crystal, space group, system, functional, Sommerfeld coefficient [mJ/(mol K²)], observed
CaCuO2, P4/mmm, -, PBEsol+DMFT, 3.668, -
FeCoGa2, "C2/m, #12", -, PBEsol+DMFT, 13.832, -
CV2, P-3m1, -, PBEsol+DMFT, 3.126, "VC0.5 (alloy, orthorhombic, Pbcn): Sommerfeld coefficient 2.27 mJ/(mol K²)"
TaNbS4, "P-3m1, #164", superlattice with 2/2 periodicity, PBEsol+DMFT, 9.444, -